First-principles data

Zn6RhMn in P-6m2 by r²SCAN -> unit cell volume 109.2 Å³, number of atoms in the cell 8
InIr in Pm-3m by GGA-PBEsol -> unit-cell volume 33.14 Å³, number of atoms in the cell 2
Na2AsH in I4mm by PET-OMAD-S (machine-learned potential) -> volume of the unit cell (Z = 2) 172.1 Å³, volume per atom 21.52 Å³
ordered PtGe0.5Si0.5 in Pmc21 by GGA-PBEsol -> volume of the unit cell 124.0 Å³, number of atoms in the cell 8
TiZrHfSe6 in Cm by HSE06+D3(BJ) -> unit cell volume 409.7 Å³, number of atoms in the cell 18
InFeZr2 in P4/mmm by AM05 (remark: doubtful: it relaxed to a cell whose proportions differ from the given one's by over 8%) -> unit cell volume (4 atoms) 73.79 Å³, volume per atom 18.45 Å³
ordered PtIn1.5Al0.5 in Pn-3m by r²SCAN -> unit cell volume 249.7 Å³, number of atoms in the cell 12, volume per atom 20.81 Å³
HfTi4C4 in I4/m by GFN1-xTB (tight binding) -> volume of the unit cell 205.0 Å³, number of atoms in the cell 18, volume per atom 11.39 Å³
BiSrBaF in P4/nmm by PET-MAD-S 1.6 (machine-learned potential) -> unit-cell volume 262.6 Å³, number of formula units Z 2, volume per atom 32.82 Å³
Sn5Ge2Si5 in Pmm2 by PET-MAD-S 1.6 (machine-learned potential) -> unit cell volume (12 atoms) 316.9 Å³, volume per atom 26.41 Å³
NaCl-type thorium monosulphide by r²SCAN+rVV10 -> volume of the unit cell 185.7 Å³, number of formula units Z 4, volume per atom 23.21 Å³
CdIn10GeTe13Se5 in P1 by r²SCAN+rVV10 -> volume of the unit cell 1011 Å³, number of formula units Z 1